Q: What does r²SCAN + SOC give for CdGeAsP [Cc, monoclinic] (remark: The undoped crystal's own electrons and holes change the coefficient by 10 μV/K or more up to 10¹⁸ per cm³ at 900 K, and the second set's often at heavier doping and lower temperature too. Those values hang on the gap, and on giving electrons and holes the same relaxation time. r2SCAN usually makes a gap too narrow. HSE06 gives these bands a gap of 1.06 eV)?
A: The thermoelectric power of the undoped crystal at 600 K is -356 uV/K and the thermoelectric power of the undoped crystal at 900 K is -244 uV/K.

Task: estimate the r²SCAN + SOC result for Hf2N2S [P-3m1, trigonal].
Answer: thermoelectric power of the undoped crystal at 600 K -93 uV/K and thermoelectric power of the undoped crystal at 900 K -103 uV/K

Task: estimate the r²SCAN + SOC result for Zn2SnGeAs4 [I-4] (remark: The undoped crystal's own electrons and holes change the coefficient by 10 μV/K or more up to 10¹⁸ per cm³ at 600 K and up to 10¹⁹ at 900 K, and the second set's often at heavier doping and lower temperature too. Those values, of which some even have their sign reversed, hang on the gap, and on giving electrons and holes the same relaxation time. r2SCAN usually makes a gap too narrow. HSE06 gives these bands a gap of 0.82 eV).
Answer: thermoelectric power of the undoped crystal at 300 K -502 uV/K, thermoelectric power of the undoped crystal at 600 K -241 uV/K and thermoelectric power of the undoped crystal at 900 K -164 uV/K

Q: What does HSE06 + SOC give for TiP-type HfAs [P6_3/mmc, hexagonal]?
A: The thermoelectric power of the undoped crystal at 300 K is -21 uV/K, the thermoelectric power of the undoped crystal at 600 K is -28 uV/K and the thermoelectric power of the undoped crystal at 900 K is -29 uV/K.

Q: What does r²SCAN + SOC give for Bi3SbSe6 [P2_1/m, monoclinic] (remark: The undoped crystal's own electrons and holes change the coefficient by 10 μV/K or more up to 10¹⁸ per cm³ at 600 K and up to 10¹⁹ at 900 K, and the second set's often at heavier doping and lower temperature too. Those values, of which some even have their sign reversed, hang on the gap, and on giving electrons and holes the same relaxation time. r2SCAN usually makes a gap too narrow. HSE06 gives these bands a gap of 0.86 eV)?
A: The undoped Seebeck coefficient along the best-conducting direction at 600 K is -399 uV/K, the undoped Seebeck coefficient along the best-conducting direction at 900 K is -271 uV/K, the Seebeck coeff. (intrinsic, 2nd most conductive direction, 600 K) is -276 uV/K, the Seebeck coeff. (intrinsic, 2nd most conductive direction, 900 K) is -184 uV/K, the thermopower S at 600 K (undoped, direction of third-highest electrical conductivity) is -187 uV/K and the thermopower S at 900 K (undoped, direction of third-highest electrical conductivity) is -138 uV/K.

Task: estimate the r²SCAN + SOC result for SrSnS2 [P2_1/c, monoclinic].
Answer: thermoelectric power of the undoped crystal at 900 K -66 uV/K

Task: estimate the r²SCAN + SOC result for Ca2CdP2 [Cmc2_1, orthorhombic].
Answer: Seebeck tensor component S_aa at 900 K without doping -248 uV/K and undoped b-axis Seebeck coefficient at 900 K 138 uV/K

Task: estimate the r²SCAN + SOC result for Ag2TeS [Cmc2_1, orthorhombic] (remark: The undoped crystal's own electrons and holes change the coefficient by 10 μV/K or more up to 10²⁰ per cm³ at 300 K, up to 10²⁰ at 600 K and up to 10²¹ at 900 K, and the second set's often at heavier doping and lower temperature too. Those values, of which some even have their sign reversed, hang on the overlap, and on giving electrons and holes the same relaxation time. r2SCAN can close a real gap. HSE06 gives these bands no gap).
Answer: thermoelectric power of the undoped crystal at 300 K -17 uV/K, thermoelectric power of the undoped crystal at 600 K -30 uV/K and thermoelectric power of the undoped crystal at 900 K -37 uV/K

Task: estimate the HSE06 + SOC result for BiSeI [Pnma].
Answer: thermoelectric power of the undoped crystal at 900 K -330 uV/K

Q: What does r²SCAN + SOC give for AgGe2As3 [Cc, monoclinic] (remark: The undoped crystal's own electrons and holes change the coefficient by 10 μV/K or more up to 10²⁰ per cm³ at 300 K, up to 10²⁰ at 600 K and up to 10²¹ at 900 K, and the second set's often at heavier doping and lower temperature too. Those values, of which some even have their sign reversed, hang on the overlap, and on giving electrons and holes the same relaxation time. r2SCAN can close a real gap. HSE06 gives these bands no gap)?
A: The undoped Seebeck coefficient along the best-conducting direction at 300 K is 30 uV/K, the undoped Seebeck coefficient along the best-conducting direction at 600 K is 22 uV/K, the undoped Seebeck coefficient along the best-conducting direction at 900 K is -6 uV/K, the Seebeck coeff. (intrinsic, 2nd most conductive direction, 300 K) is -2 uV/K, the Seebeck coeff. (intrinsic, 2nd most conductive direction, 600 K) is -9 uV/K and the Seebeck coeff. (intrinsic, 2nd most conductive direction, 900 K) is -18 uV/K.

Q: What does r²SCAN + SOC give for aurous iodide (AuI) [P4_2/ncm, tetragonal]?
A: The Seebeck tensor component S_aa at 900 K without doping is 206 uV/K and the Seebeck tensor component S_cc at 900 K without doping is -581 uV/K.

Q: What does r²SCAN + SOC give for marcasite-type ruthenium diantimonide (remark: The undoped crystal's own electrons and holes change the coefficient by 10 μV/K or more up to 10¹⁸ per cm³ at 300 K, up to 10²⁰ at 600 K and up to 10²⁰ at 900 K, and the second set's often at heavier doping and lower temperature too. Those values hang on the gap, and on giving electrons and holes the same relaxation time. HSE06 gives these bands a gap of 0.52 eV)?
A: The thermoelectric power of the undoped crystal at 300 K is 88 uV/K, the thermoelectric power of the undoped crystal at 600 K is 82 uV/K and the thermoelectric power of the undoped crystal at 900 K is 70 uV/K.

Task: estimate the r²SCAN + SOC result for InAl4Sb5 [Imm2, orthorhombic].
Answer: Seebeck tensor component S_aa at 900 K without doping -26 uV/K, undoped b-axis Seebeck coefficient at 600 K -376 uV/K, undoped b-axis Seebeck coefficient at 900 K -277 uV/K, Seebeck tensor component S_cc at 600 K without doping -215 uV/K and Seebeck tensor component S_cc at 900 K without doping -172 uV/K

Task: estimate the r²SCAN + SOC result for BaCuScTe3 [Cmcm, orthorhombic] (remark: The undoped crystal's own electrons and holes change the coefficient by 10 μV/K or more up to 10¹⁹ per cm³ at 600 K and up to 10¹⁹ at 900 K, and the second set's often at heavier doping and lower temperature too. Those values hang on the gap, and on giving electrons and holes the same relaxation time. r2SCAN usually makes a gap too narrow. HSE06 gives these bands a gap of 0.60 eV).
Answer: thermoelectric power of the undoped crystal at 300 K 137 uV/K, thermoelectric power of the undoped crystal at 600 K 58 uV/K and thermoelectric power of the undoped crystal at 900 K 39 uV/K

Q: What does r²SCAN + SOC give for Sn5TeSe4 [C2/m] (remark: The undoped crystal's own electrons and holes change the coefficient by 10 μV/K or more up to 10¹⁸ per cm³ at 300 K, up to 10¹⁹ at 600 K and up to 10²⁰ at 900 K, and the second set's often at heavier doping and lower temperature too. Those values, of which some even have their sign reversed, hang on the gap, and on giving electrons and holes the same relaxation time. r2SCAN usually makes a gap too narrow. HSE06 gives these bands a gap of 0.14 eV)?
A: The undoped Seebeck coefficient along the best-conducting direction at 300 K is -100 uV/K, the undoped Seebeck coefficient along the best-conducting direction at 600 K is -31 uV/K, the undoped Seebeck coefficient along the best-conducting direction at 900 K is 4 uV/K, the Seebeck coeff. (intrinsic, 2nd most conductive direction, 300 K) is -88 uV/K, the Seebeck coeff. (intrinsic, 2nd most conductive direction, 600 K) is -36 uV/K and the Seebeck coeff. (intrinsic, 2nd most conductive direction, 900 K) is 6 uV/K.

Task: estimate the r²SCAN + SOC result for Ta2PdSe6 [C2/m, monoclinic] (remark: The undoped crystal's own electrons and holes change the coefficient by 10 μV/K or more up to 10²⁰ per cm³ at 300 K, up to 10²⁰ at 600 K and up to 10²¹ at 900 K, and the second set's often at heavier doping and lower temperature too. Those values, of which some even have their sign reversed, hang on the overlap, and on giving electrons and holes the same relaxation time. r2SCAN can close a real gap).
Answer: thermoelectric power of the undoped crystal at 300 K -15 uV/K, thermoelectric power of the undoped crystal at 600 K -15 uV/K and thermoelectric power of the undoped crystal at 900 K -14 uV/K